## monoclinic Cs<sub>2</sub>CrCl<sub>4</sub>F<sub>2</sub> (space group C2/m)
r2SCAN+U+rVV10 results
E_above_hull: 84 meV/atom
volumetric mass density: 3.63 g cm⁻³

## YMnInO5 (space group Pnma)
r2SCAN+U results
E<sub>form</sub>: -2.53 eV/atom

## rhombohedral CaY<sub>2</sub>Au<sub>4</sub>In (space group R-3m)
r²SCAN results
remark: metallic, and in good metals electrons carry most of the heat
bulk-to-shear modulus ratio: 3.20
longitudinal speed of sound: 3.38 km/s
shear sound velocity: 1.59 km/s
mean sound speed: 1.79 km/s
Debye temperature: 190 K
κ<sub>min</sub>: 0.46 W m-1 K-1

## rhombohedral CsAg<sub>2</sub>YCl<sub>6</sub> (space group R-3)
GGA-PBEsol results
lowest zone-center optical phonon frequency (negative if imaginary): 28.20 cm⁻¹
ε<sub>∞</sub> (isotropic average): 2.944
directionally averaged long-wavelength refractive index: 1.716
Δn (n<sub>e</sub> − n<sub>o</sub>): -0.171

## tetragonal Sn<sub>2</sub>GeSi (space group I-42d)
r²SCAN results
E<sub>form</sub>: 0.09 eV/atom

## cubic Sr<sub>2</sub>ZrGeO<sub>6</sub> (space group Fm-3m)
r²SCAN results
K<sub>0</sub>: 184 GPa

## SiSe2 (space group P-3m1)
B1WC results
calculated E<sub>gap</sub>: 1.19 eV
experiment: SiSe2 (phase not stated): band gap = 2.4 eV

## Ba2BiNbO6 (space group R-3), electrons
r2SCAN + spin-orbit coupling results
thermopower at 900 K for a doping level of 1e+18 cm⁻³: -675 μV/K
thermopower at 900 K for a doping level of 1e+19 cm⁻³: -477 μV/K
thermopower at 900 K for a doping level of 1e+20 cm⁻³: -284 μV/K
thermopower at 900 K for a doping level of 1e+21 cm⁻³: -118 μV/K

## rhombohedral K<sub>2</sub>Cd(SeO<sub>3</sub>)<sub>2</sub> (space group R-3m), antisite Cd on the K sublattice (CdK)
r2SCAN with HSE06 band edges results
number of unpaired electrons (q = +1): 0.00
number of unpaired electrons (q = 0): 1
number of unpaired electrons (q = -1): 0.00
number of unpaired electrons (q = -3): 0.00

## monoclinic CsK(OH)I (space group P2<sub>1</sub>/m)
HSE results
calculated direct band gap: 4.61 eV
calculated energy gap including spin-orbit interaction: 4.46 eV
calculated smallest direct gap including spin–orbit coupling (SOC): 4.46 eV

## monoclinic K<sub>3</sub>SnF<sub>7</sub> (space group Cm)
r²SCAN results
E_above_hull: 33 meV/atom
atomization energy per atom: 4.03 eV/atom
volumetric mass density: 3.27 g cm⁻³
E<sub>form</sub> (SOC): -2.942 eV/atom

## A15 V<sub>3</sub>Sb (space group Pm-3n), Sn at the Sb position (Sn<sub>Sb</sub>), 1 out of 8
r²SCAN results
substitution energy E<sub>sub</sub>: 0.61 eV

## orthorhombic Ru<sub>7</sub>IrO<sub>16</sub> (space group Immm), at a temperature of 300 K
r²SCAN results
lattice contribution to the thermal conductivity parallel to a: 44 W m-1 K-1
κ<sub>L</sub>,b: 46 W m-1 K-1
κ<sub>lat</sub> (c axis): 56 W m-1 K-1

## monoclinic P<sub>2</sub>Te<sub>3</sub>O<sub>11</sub> (space group P2<sub>1</sub>/c)
r²SCAN results
electron Fröhlich coupling constant: 5.36
electron polaron binding energy: 359 meV
hole polaron coupling constant (Froehlich alpha): 9.51
average energy of the polar longitudinal-optic modes: 62 meV

## orthorhombic La<sub>3</sub>CuAg<sub>3</sub> (space group Imm2)
r²SCAN results
avg. Bader charge (La): 1.27 e
avg. Bader charge (Cu): -0.68 e
avg. Bader charge (Ag): -1.04 e

## CsK2CoO2 (space group I4/mmm)
r2SCAN + spin-orbit coupling results
Co orbital magnetic moment (spin quantization axis along [110]): 0.064 μB